When Rh5Cu (P4/mmm, No. 123) is calculated with r²SCAN, the energy above hull (E_hull) is 35 meV atom⁻¹, the atomization energy per atom is 5.15 eV/atom, the D(EF) is 1.26 per eV per atom, the bare Sommerfeld coefficient is 17.88 mJ/(mol K²) and the density is 11.93 g/cm³. We ran r²SCAN on Zr12TiAl3 (P4/mmm, No. 123) and found that its energy above hull (E_hull) is 31 meV atom⁻¹, its atomization energy per atom is 5.44 eV/atom, its D(EF) is 0.91 per eV per atom, its bare Sommerfeld coefficient is 34.4 mJ/(mol K²) and its density is 5.97 g/cm³. We ran r²SCAN on Am4S7 (P-42m, No. 111) and found that its energy above hull (E_hull) is 59 meV atom⁻¹, its atomization energy per atom is 4.48 eV/atom, its D(EF) is 0.80 per eV per atom, its bare Sommerfeld coefficient is 20.8 mJ/(mol K²), its density is 8.17 g/cm³ and its formation energy with SOC is -1.813 eV/atom. When Cr3(PO4)4 (Cccm, No. 66) is calculated with r2SCAN+U+rVV10, the energy above hull (E_hull) is 141 meV atom⁻¹, the D(EF) is 0.31 per eV per atom, the bare Sommerfeld coefficient is 16.6 mJ/(mol K²) and the density is 2.86 g/cm³. When BaCoNiGe2 (I-4m2) is calculated with r²SCAN, the energy above hull (E_hull) is 30 meV atom⁻¹, the atomization energy per atom is 4.26 eV/atom, the D(EF) is 0.40 per eV per atom, the bare Sommerfeld coefficient is 4.65 mJ/(mol K²) and the density is 6.56 g/cm³. We ran r²SCAN on NbRuPdPt (Pmmm, No. 47) and found that its energy above hull (E_hull) is 59 meV atom⁻¹, its atomization energy per atom is 6.07 eV/atom, its D(EF) is 0.73 per eV per atom, its bare Sommerfeld coefficient is 6.84 mJ/(mol K²), its density is 13.67 g/cm³ and its formation energy with SOC is -0.441 eV/atom. We ran r²SCAN on Zr3Rh (I-42m) and found that its energy above hull (E_hull) is 1 meV atom⁻¹, its atomization energy per atom is 6.07 eV/atom, its D(EF) is 1.13 per eV per atom, its bare Sommerfeld coefficient is 10.68 mJ/(mol K²) and its density is 7.57 g/cm³. Measurements on Zr3Rh (amorphous) find a density of 7.53 g/cm³ (melt-spun metallic glass, nominal composition). Measurements on Zr3Rh (amorphous) find a Sommerfeld coefficient of 6.1 ×10⁻⁴ k_B/K per atom (low-temperature heat capacity). When Sm2PdGa12 (P4/nbm) is calculated with r²SCAN, the energy above hull (E_hull) is 0.0 meV atom⁻¹, the D(EF) is 0.23 per eV per atom, the bare Sommerfeld coefficient is 8.2 mJ/(mol K²) and the density is 7.34 g/cm³.